DFT results

palmierite-type Sr3(PO4)2 was studied in HSEsol, where its unit cell volume (hexagonal axes) equals 484.8 Å³, its number of formula units Z equals 3 and its volume per atom equals 12.43 Å³.
Within r2SCAN+U, trigonal Li8Co3RuO12 in #156 is found to have a volume of the unit cell of 197.0 Å³ and a number of formula units Z of 1.
cubic Laves phase NdIr2 was studied in PBEsol, where its conventional cell volume (Z = 8) equals 438.2 Å³ and its volume per atom equals 18.26 Å³.
orthorhombic XeO3 in #62 was studied in r2SCAN+D4, where its volume of the conventional unit cell (Z = 4) equals 291.0 Å³ and its volume per atom equals 18.19 Å³.
monoclinic SbCl5 in #14 was studied in r2SCAN+rVV10, where its conventional cell volume (Z = 8) equals 1293 Å³.
Within r2SCAN, monoclinic LaYO2(O2) in #12 is found to have a unit cell volume (24 atoms) of 357.1 Å³.
trigonal NiP2O6 in #162 was studied in CHGNet 0.3.0 (machine-learned potential) (remark: not the ground state), where its unit cell volume equals 77.95 Å³ and its number of atoms in the cell equals 9.
Within r2SCAN+SOC, wurtzite MgTe in P63mc is found to have a conventional cell volume of 135.0 Å³ and a number of formula units Z of 2.
tetragonal AgLa2Y in #123 was studied in optB88-vdW, where its cell volume (4 atoms) equals 120.8 Å³.
Within SevenNet-0 (machine-learned potential), AgAuTl2O4 in P-6m2 is found to have a unit cell volume of 137.0 Å³ and a number of formula units Z of 1.
Within PBE, PtZn in P63/mmc is found to have a cell volume V (Z = 2) of 69.65 Å³.
tetragonal HfZrZn2Ga4 in #139 was studied in r2SCAN, where its volume of the conventional unit cell equals 261.1 Å³ and its number of formula units Z equals 2.
Within r2SCAN+SOC, hexagonal HfTa2Ti3N6 in #187 is found to have a volume of the unit cell of 122.5 Å³, a number of atoms in the cell of 12 and a volume per atom of 10.21 Å³.
Within SOGGA, hexagonal CsMnBr3 in #194 (remark: not the ground state) is found to have a cell volume V of 311.4 Å³, a number of atoms in the cell of 10 and a volume per atom of 31.14 Å³.
tetragonal Zn3Ir in #139 was studied in HSEsol, where its unit-cell volume equals 107.2 Å³, its number of formula units Z equals 2 and its volume per atom equals 13.40 Å³.
Within LDA, CsCl-type TmCd in #221 is found to have a cell volume (Z = 1) of 45.88 Å³.